Task: estimate the HSE06 result for TiAu3 (Pm-3m).
Answer: DOS near EF (about ±0.2 eV) 0.508 states/eV per atom, spin polarization P close to the Fermi level 28.90 %, stiffness matrix element C11 156.2 GPa, stiffness matrix element C12 159.4 GPa, stiffness matrix element C44 -32.71 GPa and maximum atom-resolved spin moment 1.637 μB

Q: What does r2SCAN+rVV10 give for CMn₂ (P3̄m1, No. 164)?
A: The DOS near EF (about ±0.2 eV) is 0.595 states/eV per atom, the average Fermi velocity is 3.596 10⁵ m/s, the spin polarization P close to the Fermi level is -26.87 % and the maximum atom-resolved spin moment is 2.740 μB.

Q: What does vdW-DF3-opt2 give for MoAg2Co (Cmcm)?
A: The DOS near EF (about ±0.2 eV) is 1.113 states/eV per atom.

Task: estimate the GGA-PBEsol result for LiBaSi (P6₃/mmc, No. 194) (in the BaZnSi lattice).
Answer: DOS near EF (about ±0.2 eV) 0.920 states/eV per atom